SrCaSnGeSe4 (P-1); PET-OMAD-S (machine-learned potential); formation energy per atom -1.13 eV atom⁻¹
orthorhombic Mg2CrN3 (Cmc2_1, orthorhombic); r²SCAN + SOC; Cr orbital moment for magnetization along the b axis -0.010 μB; Cr orbital magnetic moment (spin quantization axis along c) -0.011 μB
tetragonal CuSnSeF (P4/nmm, tetragonal); r²SCAN shifted to the HSE06 gap; refractive index extrapolated to infinite wavelength 3.18; high-frequency relative permittivity 10.1; index of refraction n for 589 nm light 4.37; Δn(λ → ∞) 0.459; birefringence (λ = 589 nm) 1.519; E_onset (direct absorption, α = 1/μm) 2.06 eV
tetragonal LaCuPO (P4/nmm, tetragonal); r²SCAN+rVV10; atomic volume 16.8 Å³/atom
La5GdN6 (P1); r²SCAN; atomic volume 18.2 Å³/atom
orthorhombic TaSbO4 (Pnna, orthorhombic); r²SCAN; bulk modulus B 101 GPa
CaMnBi2 (P4/nmm); r²SCAN+rVV10; CIE L* 68; a* (CIELAB colour) 0.00; color parameter b* -6; chroma in the CIE L*a*b* colour space 6
cubic scandium trialuminide (110) grown on tetragonal hafnium oxide (100), coincidence cell 2; r²SCAN+rVV10 (remark: this method failed a lab check: work of separation); separation work 1.44 J m-2
trigonal In3NP2 (P3m1, trigonal), (0001) in-plane biaxial strain of -1.6%; r²SCAN; energy relative to the unstrained structure 5.951 meV per atom; mean in-plane normal stress in the tension-positive convention -2.610 GPa
tetragonal Mg5ZnGa4 (P4/mmm, tetragonal); r²SCAN; Zn 3d partial density of states at the Fermi level per eV per Zn atom 0.005; Ga 4s partial density of states at the Fermi level per eV per Ga atom 0.098; Ga 4p partial density of states at the Fermi level per eV per Ga atom 0.42
SrGa2SiN4 (I-42m); PET-MAD-S 1.6 (machine-learned potential); C44 119.9 GPa; Poisson's ratio (Voigt–Reuss–Hill average) 0.281; longitudinal sound velocity vl (polycrystalline) 6.923 km s⁻¹; isotropic aggregate VS 3.822 km s⁻¹; θD from elastic constants 551.4 K
Pd3Au3Al (Cmmm); r²SCAN; interband contribution to ε2 at 3 eV 9.7; interband contribution to ε2 at 5 eV 5.7